Simulation summary

WCd3Zn4Sn8Sb16 (#82) by r²SCAN+rVV10 → total magnetic moment 0.00 μB/formula unit
Na2Mn3C9Cl8 (#164) by r²SCAN+rVV10 (remark: the magnetic order is undecided) → total magnetic moment 5.00 μB per formula unit
Co2FeSn (#123) by r²SCAN+rVV10 (remark: another spin order may be lower) → magnetic moment 5.91 μB/formula unit
Ca3SnSe4 (#123) by optB86b-vdW → magnetic moment per formula unit 0.00 μB
Cs2Li3GaO4 (Ibam) by HSE06 hybrid DFT → net magnetic moment 0.00 μB/formula unit
Ta4Mn5CoAl2 (C2/m) by r2SCAN meta-GGA → total magnetic moment per formula unit 3.13 μB
Tb5S7 (C2/m) by r²SCAN+rVV10 (remark: 4f moments left out) → net magnetic moment 0.00 μB/formula unit
LiNi2Ga3O7 (#12) by r²SCAN+U → magnetic moment 0.00 μB per formula unit